DFT results

formula; symmetry; functional; result
TaMo3SSe7; Pm; r²SCAN+D3(BJ); "unit cell volume 245.8 Å³; number of formula units Z 1"
W2Al3C5; R-3m; PBEsol; unit cell volume (hexagonal axes, Z = 3) 297.8 Å³